First-principles data

With r²SCAN+SOC, we obtain for a neutral Ba vacancy (18-fold site) in Ba3Ag8Ga3 (P-1) (28-atom cell, from the pure elements) (remark: doubtful: it includes the strain energy of another functional's geometry) a formation energy E$_f$ of 2.1 eV.